DFT results

r2SCAN+D3(BJ) gives Sn2S3Te (P-3m1) a cell volume V of 308.3 Å³ and a number of formula units Z of 2.
r2SCAN+rVV10 predicts that PbCdSe2 (#62) has a conventional cell volume of 463.4 Å³, a number of formula units Z of 4 and a volume per atom of 28.96 Å³.
DFT (r2SCAN) predicts that Sc5As4S (#71) has a volume of the unit cell of 399.2 Å³ and a number of formula units Z of 2.
DFT (LDA) predicts that Ga2Te3 (#9) has a volume of the unit cell of 588.9 Å³ and a number of atoms in the cell of 20.
DFT (PBEsol) gives TiMoSi3C5 (P3m1) a volume of the unit cell of 113.0 Å³, a number of atoms in the cell of 10 and a volume per atom of 11.30 Å³.
r2SCAN+rVV10 predicts that LaAuCdAs2 (#156) has a unit cell volume (Z = 1) of 120.6 Å³.
HISS predicts that EuOCl (R-3m) has a conventional cell volume (hexagonal axes, 18 atoms) of 394.0 Å³.
PET-MAD-S 1.6 (machine-learned potential) predicts that LaYSeP (#160) has a cell volume V (hexagonal axes, 12 atoms) of 309.6 Å³.
MACE-MPA-0+D3(BJ) (machine-learned potential) predicts that Si2Se3O (#5) has a unit cell volume (12 atoms) of 274.8 Å³.
r2SCAN+rVV10 gives RaZrS3 (#221) a cell volume of 128.2 Å³ and a number of formula units Z of 1.
DFT (PBEsol) gives SrRhGa2Al4 (#123) a unit cell volume (8 atoms) of 149.9 Å³ and a volume per atom of 18.74 Å³.
DFT (PBEsol) gives CuSn2 (C2/m) a conventional cell volume (12 atoms) of 243.5 Å³ and a volume per atom of 20.30 Å³.
DFT (r2SCAN) gives Li5Zr3S8 (#166) a volume of the unit cell (hexagonal axes) of 853.4 Å³, a number of atoms in the cell of 48 and a volume per atom of 17.78 Å³.
MACE-MPA-0 (machine-learned potential) gives MnFeAu8Zn6 (#139) a volume of the unit cell of 516.5 Å³ and a number of formula units Z of 2.
vdW-DF-cx gives GeO2 (#181) a unit cell volume of 148.4 Å³ and a number of formula units Z of 3.
PET-MAD-S 1.6 (machine-learned potential) gives FeAs2 (Pnnm) a unit cell volume of 89.93 Å³ and a number of formula units Z of 2.
DFT (r2SCAN) predicts that RbNaAl2(CN2)4 (P21212) has a volume of the unit cell of 769.3 Å³ and a number of formula units Z of 4.
r2SCAN+SOC gives Hf2TiC3 (#139) a unit cell volume of 141.1 Å³ and a number of formula units Z of 2.
DFT (PBEsol) predicts that Sn4SeS4 (#87) has a unit cell volume (Z = 2) of 439.8 Å³.
DFT (r2SCAN) predicts that TiZr7 (#71) has a unit-cell volume of 358.7 Å³, a number of formula units Z of 2 and a volume per atom of 22.42 Å³.
r2SCAN+D4 predicts that Si(SO4)2 (#81) has a unit cell volume of 142.7 Å³ and a number of formula units Z of 1.
DFT (PBEsol) gives Hf4C3O (R-3m) a unit cell volume (hexagonal axes, Z = 3) of 291.7 Å³ and a volume per atom of 12.15 Å³.
BLYP gives PdCu5 (#189) a cell volume V (Z = 1) of 78.87 Å³ and a volume per atom of 13.14 Å³.
DFT (r2SCAN) gives kappa-phase Hf9V4S a unit cell volume (Z = 2) of 531.4 Å³.